Computed values

tetragonal GdLaO₂I₂ in P4mm | r2SCAN+rVV10 | magnitude of e²qQ/h at the Gd site 565 MHz | highest-frequency Gd NQR line 283 MHz | electric field gradient V_zz at O -1.17 ×10²¹ V/m² | electric field gradient asymmetry η at the oxygen nucleus 0.35 | magnitude of e²qQ/h at the O site 0.723 MHz | highest-frequency O NQR line 0.212 MHz
orthorhombic Ru₂LaB₂ in Fddd | r2SCAN | magnitude of e²qQ/h at the Ru site 149 MHz | highest-frequency Ru NQR line 42.7 MHz | electric field gradient V_zz at B -1.06 ×10²¹ V/m² | electric field gradient asymmetry η at the boron nucleus 0.78 | magnitude of e²qQ/h at the B site 1.04 MHz | highest-frequency B NQR line 0.572 MHz
monoclinic CrTaP₄ in Cm | r2SCAN | magnitude of e²qQ/h at the Cr site 11.4 MHz | highest-frequency Cr NQR line 5.80 MHz
tetragonal Pt₄BaB₄ in I4/m | r2SCAN | magnitude of e²qQ/h at the B site 1.01 MHz | highest-frequency B NQR line 0.579 MHz
monoclinic Ti₂ScS₄ in C2/m | r2SCAN | magnitude of e²qQ/h at the Ti site 17.1 MHz | highest-frequency Ti NQR line 3.67 MHz
tetragonal Fr₂PoBr₄Cl₂ in I4/mmm | r2SCAN+rVV10 | magnitude of e²qQ/h at the Br site 243 MHz | highest-frequency Br NQR line 121 MHz | electric field gradient V_zz at Cl 14.4 ×10²¹ V/m² | electric field gradient asymmetry η at the chlorine nucleus 0.00 | magnitude of e²qQ/h at the Cl site 28.4 MHz | highest-frequency Cl NQR line 14.2 MHz
tetragonal AlPd₂Zr₂ in P4/mbm | r2SCAN | magnitude of e²qQ/h at the Pd site 201 MHz | highest-frequency Pd NQR line 60.4 MHz | electric field gradient V_zz at Al 1.81 ×10²¹ V/m² | electric field gradient asymmetry η at the aluminum nucleus 0.00 | magnitude of e²qQ/h at the Al site 6.43 MHz | highest-frequency Al NQR line 1.93 MHz
monoclinic NbSr₂N₃ in C2/c | r2SCAN | magnitude of e²qQ/h at the Nb site 72.4 MHz | highest-frequency Nb NQR line 12.1 MHz
Au2InSb in P-6m2 | r2SCAN | magnitude of e²qQ/h at the Sb site 49.8 MHz | highest-frequency Sb NQR line 15.0 MHz
tetragonal Ga₂In₂Ge in P4/mbm | r2SCAN | magnitude of e²qQ/h at the Ga site 15.6 MHz | highest-frequency Ga NQR line 8.48 MHz | electric field gradient V_zz at Ge 6.26 ×10²¹ V/m² | electric field gradient asymmetry η at the germanium nucleus 0.00 | magnitude of e²qQ/h at the Ge site 29.7 MHz | highest-frequency Ge NQR line 4.94 MHz
orthorhombic BiPt₂Pd in Imma | r2SCAN | magnitude of e²qQ/h at the Bi site 133 MHz | highest-frequency Bi NQR line 20.4 MHz
tetragonal CoTi₄Ge in P4/mcc | r2SCAN | magnitude of e²qQ/h at the Co site 26.6 MHz | highest-frequency Co NQR line 5.70 MHz | electric field gradient V_zz at Ge 11.9 ×10²¹ V/m² | electric field gradient asymmetry η at the germanium nucleus 0.00 | magnitude of e²qQ/h at the Ge site 56.6 MHz | highest-frequency Ge NQR line 9.43 MHz
Rb2Cu2ThTe4 in C2/m | r2SCAN+rVV10 | magnitude of e²qQ/h at the Cu site 8.76 MHz | highest-frequency Cu NQR line 4.63 MHz | electric field gradient V_zz at Th -6.38 ×10²¹ V/m² | electric field gradient asymmetry η at the thorium nucleus 0.91 | magnitude of e²qQ/h at the Th site 480 MHz | highest-frequency Th NQR line 129 MHz
VRuIr in Cmcm | r2SCAN | magnitude of e²qQ/h at the Ru site 21.4 MHz | highest-frequency Ru NQR line 6.29 MHz
Cs2CuBr7 in I4/mmm | r2SCAN+rVV10 | magnitude of e²qQ/h at the Cu site 45.2 MHz | highest-frequency Cu NQR line 22.6 MHz
triclinic Ir₂Ba₂As₂N in P1̄ | r2SCAN | magnitude of e²qQ/h at the As site 46.8 MHz | highest-frequency As NQR line 24.5 MHz | electric field gradient V_zz at N 1.22 ×10²¹ V/m² | electric field gradient asymmetry η at the nitrogen nucleus 0.99 | magnitude of e²qQ/h at the N site 0.601 MHz | highest-frequency N NQR line 0.599 MHz